DFT results

1. Sc3Bi2Se (C2/m), neutral Bi vacancy (site 3 of 3), 36-atom cell: r²SCAN+SOC DOS within ~0.4 eV of E_F 0.508 states/eV per atom
2. hexagonal IrZnGa (P-62m): optPBE-vdW DOS within ~0.4 eV of E_F 0.367 states/eV per atom
3. Nb5VN3 (Cm): LDA DOS within ~0.4 eV of E_F 0.500 states/eV per atom
4. orthorhombic Ba2ZrNbO6 (Pmma), superlattice with a 2 + 2 repeat: PBEsol DOS within ~0.4 eV of E_F 0.158 states/eV per atom